First-principles data

Q: What does r2SCAN meta-GGA give for Ba₃ClN₅OSi₃ [Cc]?
A: The average electron effective mass is 0.67 m_0.

Q: What does DFT (PBEsol) give for ordered Mg₀.₈Zn₀.₂S [R3m] (+1.5% uniaxial strain along [11-20])?
A: The average electron effective mass is 0.23 m_0.

Task: estimate the DFT (PBEsol) result for AsNa₂Se₄Tl [I4̄2m].
Answer: average electron effective mass 0.87 m_0

Q: What does r2SCAN+rVV10 give for Br₃CsRb₂ [Immm]?
A: The average electron effective mass is 0.39 m_0.

Task: estimate the r2SCAN+U result for CoF₆Rh [C2].
Answer: average electron effective mass 3.70 m_0

Q: What does r2SCAN+rVV10 give for Ag₂BaS₂SiTe₂ [C2]?
A: The average electron effective mass is 0.50 m_0.

Q: What does r2SCAN+rVV10 give for TaP2NCl12 [C2/c]?
A: The average electron effective mass is 5.00 m_0.

Task: estimate the r2SCAN meta-GGA result for Cs₂O₃Pb [Cmcm].
Answer: average electron effective mass 0.55 m_0

Q: What does r2SCAN meta-GGA give for C₄H₉N₅ [C2/c] (-0.5% biaxial strain in the (001) plane)?
A: The average electron effective mass is 4.08 m_0.

Task: estimate the r2SCAN+rVV10 result for C₅H₅ClN₄ [Cmce].
Answer: average electron effective mass 3.40 m_0

Q: What does EV93 give for AsCs₂PSi [Ima2]?
A: The average electron effective mass is 0.63 m_0.

Q: What does DFT (PBEsol) give for Cd₂S₂SeZn [P3m1] (at 3 GPa)?
A: The average electron effective mass is 0.10 m_0.

Task: estimate the r2SCAN+rVV10 result for BrRb₃S [Pnma].
Answer: average electron effective mass 0.39 m_0

Q: What does r2SCAN+rVV10 give for C8H10Br3Cu2NO2 [P-1]?
A: The average electron effective mass is 12.00 m_0.

Task: estimate the r2SCAN+rVV10 result for γ-S [P2/c].
Answer: average electron effective mass 2.20 m_0

Q: What does DFT (PBEsol) give for Ag₂CdTe₄Ti [I4̄2m] (remark: doubtful: the gap is so narrow that the bands may be inverted)?
A: The average electron effective mass is 0.83 m_0.

Q: What does r2SCAN+rVV10 give for RbTl2In3Cl6 [C2/m]?
A: The average electron effective mass is 0.46 m_0.

Q: What does DFT (PBEsol) give for AlLaO₄Sr [I4mm]?
A: The average electron effective mass is 0.64 m_0.

Task: estimate the r2SCAN+U result for O₂V [P2₁/c].
Answer: average electron effective mass 3.80 m_0

Q: What does r2SCAN meta-GGA give for F₂HNa [Pnnm]?
A: The average electron effective mass is 0.60 m_0.

Task: estimate the r2SCAN meta-GGA result for AlLiO₈Se₂ [C2/m].
Answer: average electron effective mass 0.61 m_0

Q: What does r2SCAN meta-GGA give for Ca₅P₈ [C2/m]?
A: The average electron effective mass is 0.55 m_0.

Task: estimate the rVV10 result for C2Cl4N3P [Cmcm] (+1% biaxial strain in the (001) plane) (remark: doubtful).
Answer: average electron effective mass 3.81 m_0

Q: What does DFT-LDA give for HS₂V [R3m] (+1% uniaxial strain along [1-100]) (remark: doubtful)?
A: The average electron effective mass is 0.94 m_0.

Task: estimate the r2SCAN meta-GGA result for CeK₂N₄U [P2/m].
Answer: average electron effective mass 5.30 m_0

Task: estimate the r2SCAN+rVV10 result for I₆Sc₂Tl [C2/m].
Answer: average electron effective mass 1.20 m_0

Task: estimate the r2SCAN+rVV10 result for C₁₂H₁₁Cl₂MnN₅O [Cc].
Answer: average electron effective mass 3.60 m_0

Task: estimate the r2SCAN meta-GGA result for AuIrS₂ [P2/c].
Answer: average electron effective mass 0.32 m_0

Task: estimate the r2SCAN meta-GGA result for O₁₂Se₃Y₂ [R3̄c].
Answer: average electron effective mass 0.73 m_0

Task: estimate the r2SCAN meta-GGA result for BaO₇V₂Zn [P2₁/c].
Answer: average electron effective mass 6.00 m_0

Q: What does r2SCAN+U give for MoO₄Sc [Pbcn]?
A: The average electron effective mass is 2.40 m_0.

Q: What does r2SCAN meta-GGA give for CdZn3SeTe3 [Amm2]?
A: The average electron effective mass is 0.11 m_0.